We ran r2SCAN on F4MgSn (#2) and found that its bulk modulus B0 is 38 GPa.
When AuNbSe2 (#194) is calculated with r2SCAN, the small-sphere absorption in water over the 400–700 nm range is 8.1 μm²/μm³ and the small-sphere absorption in water over the 700–1350 nm range is 3.7 μm²/μm³.
We ran r2SCAN on GdGeNi2Si (#107) and found that its worst-axis ρ0λ is 11.9 ×10⁻¹⁶ Ω m².
When In4Se7Sn (#7) is calculated with r2SCAN+rVV10, the m*h,b is 2.0 m0, the effective mass of holes at 19° to the a-axis is 2.2 m0 and the mh* (19° from c*) is 7.2 m0.
When F10MgZr2 (#15) is calculated with r2SCAN shifted to the HSE06 gap, the direct absorption edge (α = 1 μm⁻¹) is 8.44 eV, the computed energy difference ΔE (absorption onset minus band gap) is 0.20 eV, the direct absorption edge (α = 10 μm⁻¹) is 8.78 eV, the direct absorption coefficient at 589 nm is 0.00 per μm and the ideal solar cell efficiency for a 0.5 μm thick absorber with direct absorption only is 0.0 %.
We ran LDA on Pd8TiV (#83) (remark: doubtful: it includes the strain energy of another functional's geometry) and found that its E_form is -0.34 eV per atom.
When Li3Pb2S6U (#12) is calculated with r2SCAN, the DOS effective mass md* of the conduction band is 8.9 m0, the effective DOS Nc (T = 300 K) is 6.6e+20 per cm³, the energy separation to the next conduction band of the same spin is 0.01 eV, the mh* is 1.8 m0, the mh* (DOS) is 1.4 m0 and the effective density of states for holes at room temperature is 4.2e+19 per cm³.
When Ag2TaSbO6 (R-3) is calculated with r2SCAN, the E_form is -1.66 eV per atom.
When TaTi3Sb2P2 (P3m1) is calculated with optB86b-vdW, the DOS within ~0.2 eV of EF is 0.416 states/eV per atom.
We ran PBEsol on a Mn-for-Fe substitution (next to 6 Al and 2 Ga) in Al3Fe4Ga (#47) (substituted fraction x = 1/16) and found that its a is 2.856 angstrom, its b is 4.030 angstrom, its unit-cell parameter c is 8.061 angstrom, its average distance from the dopant site to its 8 nearest neighbors is 2.525 angstrom and its volume change per atom is 0.530 %.
We ran r2SCAN+U on SrMoF6 (C2/m) and found that its density is 3.04 g cm⁻³.
We ran r2SCAN on Hf3NbGa2 (Cmmm) and found that its L* value is 77, its CIE 1976 a* coordinate is 1, its yellowness (b*) is -1 and its CIE 1976 a,b chroma is 2.
When AlCrNiO4 (#91) is calculated with r2SCAN+U and HSE06, the maximum thickness-shear electromechanical coupling coefficient k² is 0.0 %, the largest thin-film piezoelectric coefficient e31,f is 0.02 C m⁻² and the maximum energy harvesting figure of merit is 0 GPa.
When SrPtAgGa2 (P4/nmm) is calculated with r2SCAN, the E_form is -0.66 eV per atom.
We ran r2SCAN+rVV10 on the (001) surface of K2CdSb(SH)S3 (P-1) (ending in H over S, K and Cd) and found that its mean in-plane tensile surface stress is 0.1 N/m.
We ran WC on a Cd-for-Ag substitution in AgAl4 (#139) (substituted fraction x = 1/5) (remark: doubtful) and found that its DOS within ~0.4 eV of EF is 0.356 states/eV per atom.
We ran r2SCAN on O5Ru2 (#12) (at T = 300 K) and found that its ω at 50% κph accumulation (100 nm grains) is 106 cm-1 and its ω at 90% κph accumulation (100 nm grains) is 255 cm-1.
We ran r2SCAN+rVV10 on C11H13NO (#4) and found that its me*[010] is 6.1 m0, its electron effective mass at 4° from the a axis is 8.3 m0 and its electron mass 4° off the ab-plane normal is 38 m0.
When amorphous Sn40In33Ge27 oxide is calculated with r2SCAN (remark: a learned potential made the glass), the zero-frequency dielectric constant is 15.904.
When the Mössbauer hyperfine parameters of 193Ir in BaGeIr2P (#107) is calculated with r2SCAN, the Ir Mössbauer shift δ (w.r.t. Ir metal) is -0.47 mm/s.
When zinc-blende manganese sulfide is calculated with r2SCAN, the AFM ordering temperature (TN) is 135 K, the mean-field ordering temperature is 366 K, the TCW is -1050 K and the width of the magnon spectrum is 57 meV. As measured, it has a Néel temperature of 100 K (β, zinc blende, approximate value) and a Curie-Weiss temperature of -982 K (β).
We ran r2SCAN on BiLaO3 (#15) and found that its electronic dielectric constant is 4.17, its refractive index is 2.04, its double refraction is 0.102, its below-bandgap Fresnel reflectance is 0.117, its electronic dipole polarizability is 11.8 Å³ per formula unit and its ωLO,max is 602 cm-1.
We ran r2SCAN+rVV10 on Ni3SnTe4 (#194) and found that its volume is 21.4 Å^3/atom.
When Cl2F6K3Re (#12) is calculated with r2SCAN shifted to the HSE06 gap, the refractive index (589 nm, 4° from c) is 0.77, the refractive index n at 31° from [010] (λ = 589 nm) is 1.54 and the principal refractive index at 589 nm (30° from a) is 1.58.
We ran r2SCAN, with a core hole on layered lithium niobite (element: Nb) and found that its site-averaged niobium 3d5/2 XPS binding energy calculated with a core hole is 204.59 eV and its range of Nb 3d5/2 core-level binding energies across sites is 0.00 eV.
We ran RPBE on Ti2AlN (P63/mmc) and found that its E_form is -1.07 eV per atom.
When Ir4Ni (#71) is calculated with r2SCAN (remark: without LO-TO splitting), the top zone-centre optical mode is 221 cm-1.
We ran r2SCAN+rVV10 on C8H12ClN3O3S (#4) and found that its mean atoms-in-molecules (AIM) charge on C is 0.67 e, its mean atoms-in-molecules (AIM) charge on H is 0.24 e, its mean atoms-in-molecules (AIM) charge on O is -1.18 e, its mean atoms-in-molecules (AIM) charge on N is -1.32 e, its mean atoms-in-molecules (AIM) charge on S is 0.03 e and its mean atoms-in-molecules (AIM) charge on Cl is -0.78 e.
When FeGaAl (Pmmm) is calculated with r2SCAN (remark: metallic, and in good metals electrons carry most of the heat), the Pugh ratio (K/G) is 1.54, the P-wave velocity VP is 6.15 km s⁻¹, the speed of sound (transverse waves) is 3.63 km s⁻¹, the average sound velocity is 4.02 km s⁻¹, the θD is 480 K and the κ_min is 1.2 W/(m K).
When CuGe2As3 (Imm2) is calculated with r2SCAN, the elastic constant C44 is 54.1 GPa, the elastic constant C55 is 52.6 GPa and the elastic constant C66 is 29.6 GPa.
When a β-In0.25Ga1.75O3/β-Al0.25In0.5Ga1.25O3 heterostructure, coherently strained to (001)-oriented β-In0.25Ga1.75O3 is calculated with a dielectric-dependent hybrid + SOC, the CBO (β-Al0.25In0.5Ga1.25O3 relative to β-In0.25Ga1.75O3) is 0.0272 eV, the computed band gap Eg of β-In0.25Ga1.75O3 is 4.74 eV and the computed band gap Eg of β-Al0.25In0.5Ga1.25O3 is 4.63 eV.
When a H interstitial in 4H-germanium (#194) (in the growth limit that most favours this defect) is calculated with r2SCAN with HSE06 band edges, the formation energy (EF = Eg/2) is 2.08 eV.